Computed values

hexagonal P3YZn3 in P63/mmc, #194
functional: TASK
theoretical band gap: 0.79 eV

tetragonal Al2CTe in I-42d, #122
functional: HSE06
theoretical band gap: 1.40 eV